{"compound": "Sr4SbPO", "space_group": "I4mm", "method": "r2SCAN+rVV10", "EFG tensor eigenvalue Vzz for Sb [×10²¹ V/m²]": -3.51, "EFG asymmetry parameter η at the Sb site": 0.00, "Sb NQCC (absolute value) [MHz]": 46.1, "highest NQR transition frequency for Sb [MHz]": 13.8, "EFG tensor eigenvalue Vzz for P [×10²¹ V/m²]": -1.65, "EFG asymmetry parameter η at the P site": 0.00}
{"compound": "La4NiSe3", "space_group": "P2/c", "method": "r2SCAN+rVV10", "EFG tensor eigenvalue Vzz for Ni [×10²¹ V/m²]": 11.3, "EFG asymmetry parameter η at the Ni site": 0.01, "Ni NQCC (absolute value) [MHz]": 44.1, "highest NQR transition frequency for Ni [MHz]": 22.1}
{"compound": "Ce3Rh2Si2", "space_group": "Pbcm", "method": "r²SCAN", "EFG tensor eigenvalue Vzz for Rh [×10²¹ V/m²]": 20.4, "EFG asymmetry parameter η at the Rh site": 0.21}
{"compound": "MgHfRh2", "space_group": "P4/mmm", "method": "r²SCAN", "EFG tensor eigenvalue Vzz for Mg [×10²¹ V/m²]": -0.08, "EFG asymmetry parameter η at the Mg site": 0.00, "Mg NQCC (absolute value) [MHz]": 0.394, "highest NQR transition frequency for Mg [MHz]": 0.118, "EFG tensor eigenvalue Vzz for Hf [×10²¹ V/m²]": -3.20, "EFG asymmetry parameter η at the Hf site": 0.00}
{"compound": "Ba2Ca2BiAsO", "space_group": "I4mm", "method": "r2SCAN+rVV10", "EFG tensor eigenvalue Vzz for O [×10²¹ V/m²]": 0.67, "EFG asymmetry parameter η at the O site": 0.00, "O NQCC (absolute value) [MHz]": 0.413, "highest NQR transition frequency for O [MHz]": 0.124}
{"compound": "TiFe2Al5", "space_group": "I4/mmm", "method": "r²SCAN", "EFG tensor eigenvalue Vzz for Ti [×10²¹ V/m²]": -0.16, "EFG asymmetry parameter η at the Ti site": 0.00, "Ti NQCC (absolute value) [MHz]": 0.955, "highest NQR transition frequency for Ti [MHz]": 0.205, "EFG tensor eigenvalue Vzz for Fe [×10²¹ V/m²]": 0.18, "EFG asymmetry parameter η at the Fe site": 0.00}
{"compound": "CaNi9Si2", "space_group": "I41/amd", "method": "r²SCAN", "EFG tensor eigenvalue Vzz for Ca [×10²¹ V/m²]": 0.42, "EFG asymmetry parameter η at the Ca site": 0.00, "Ca NQCC (absolute value) [MHz]": 0.410, "highest NQR transition frequency for Ca [MHz]": 0.088, "EFG tensor eigenvalue Vzz for Si [×10²¹ V/m²]": 2.67, "EFG asymmetry parameter η at the Si site": 0.04}
{"compound": "NaHf2Te4", "space_group": "P2/m", "method": "r2SCAN+rVV10", "EFG tensor eigenvalue Vzz for Na [×10²¹ V/m²]": -0.44, "EFG asymmetry parameter η at the Na site": 0.23, "Na NQCC (absolute value) [MHz]": 1.10, "highest NQR transition frequency for Na [MHz]": 0.552}